DFT-r2SCAN predicts that LiPd3Ga (space group Cmcm) has a volume of the conventional unit cell (20 atoms) of 275.2 Å³.

PBE+D3(BJ) gives Te5Se (space group C2) a unit cell volume of 368.6 Å³ and a number of formula units Z of 2.

DFT-PBE gives Li3Mn4Co5Ge4 (space group P-43m) a conventional cell volume of 189.8 Å³, a number of formula units Z of 1 and a volume per atom of 11.86 Å³.

PET-OMat-S+D3(BJ) (machine-learned potential) predicts that MgAl2Se4 (space group I-42m) has a unit cell volume (14 atoms) of 342.7 Å³.

WC predicts that PdCd2 (space group I4/mcm) has a cell volume (12 atoms) of 227.6 Å³.

DFT-PBEsol predicts that Tl3In5S4 (space group P3m1) has a cell volume of 310.1 Å³ and a number of formula units Z of 1.

TM predicts that CoIr2Si6 (space group P-3m1) has a volume of the conventional unit cell of 127.9 Å³ and a number of atoms in the cell of 9.

r²SCAN+rVV10 predicts that W2Tc2O13 (space group P-1) has a unit cell volume of 423.3 Å³ and a number of atoms in the cell of 34.